NiTi2 in P-3m1 by r2SCAN → conventional cell volume 44.36 Å³, number of atoms in the cell 3
Zr2RuPtGe2 in Pmc21 by PET-OMat-S (machine-learned potential) → conventional cell volume (Z = 2) 206.2 Å³